DFT results

[HSEsol] Cs2AgCl4 (I4/mmm): volume of the conventional unit cell (14 atoms) = 445.2 Å³, volume per atom = 31.80 Å³
[r²SCAN+U+rVV10] Br8 Mn3 V1 (R-3m): conventional cell volume (hexagonal axes, 36 atoms) = 957.6 Å³, volume per atom = 26.60 Å³
[PET-OMAD-S (machine-learned potential)] Ag1 Al1 Ti2 (P4/mmm): unit-cell volume (4 atoms) = 63.80 Å³, volume per atom = 15.95 Å³
[PBEsol] BaC2 (C2/c): unit-cell volume (12 atoms) = 270.5 Å³
[r²SCAN+rVV10] CuHTe (P-1): unit cell volume (Z = 2) = 113.0 Å³, volume per atom = 18.83 Å³
[HISS] C4 Nb1 Ta2 Ti1 (Pmm2): conventional cell volume = 85.44 Å³, number of formula units Z = 1
[PBE] Cd1 Pt2 Sr2 (Immm): cell volume (10 atoms) = 257.7 Å³, volume per atom = 25.77 Å³
[r2SCAN] As2 Fe4 Na1 (R-3m): cell volume V (hexagonal axes, 21 atoms) = 343.1 Å³
[PET-OMAD-S (machine-learned potential)] Ga1 N3 Y2 (P3m1): unit cell volume = 187.8 Å³, number of atoms in the cell = 12
[r2SCAN] Co1 Sc1 Zr2 (Pnma): volume of the conventional unit cell = 322.9 Å³, number of atoms in the cell = 16
[PBEsol] IrPtB4 (Pmm2): unit-cell volume (Z = 1) = 57.91 Å³, volume per atom = 9.652 Å³
[r2SCAN] Bi5Nb2O12 (C2/m): unit cell volume = 568.1 Å³, number of atoms in the cell = 38, volume per atom = 14.95 Å³